Simulation summary

At the r2SCAN+rVV10 shifted to the HSE06 gap level, AgPuTe2 (P-421m, No. 113) shows a refractive index in the long-wavelength limit of 3.10, a high-frequency dielectric constant of 9.63, an index of refraction at 589 nm of 3.16, a Δn (long-wavelength limit) of 0.047, a birefringence Δn at 589 nm of 0.419 and a lowest photon energy with direct absorption coefficient α_dir ≥ 1 μm⁻¹ of 1.50 eV.

At the r2SCAN+rVV10 level, Ti3AlC (100) (Pm-3m) grown on NbRh3 (100) (Pm-3m) shows a work of separation of 4.69 J/m^2, a shortest interatomic distance across the interface of 2.02 angstrom and a ΔΦ (Ti3AlC relative to NbRh3) of -0.299 eV.

At the DFT-r2SCAN level, Zn2Ni3In (R-3m, No. 166) shows a formation energy of 0.1 eV/atom.

At the r2SCAN shifted to the HSE06 gap level, CaCm2H8 (Immm, No. 71) shows a calculated absorption onset relative to the band gap of 0.76 eV, a lowest photon energy with direct absorption coefficient α_dir ≥ 10 μm⁻¹ of 1.83 eV, an α_dir(589 nm) of 15 per μm and a maximum theoretical PV efficiency for a 0.5-micrometer-thick absorber (direct absorption only) of 13.2 %.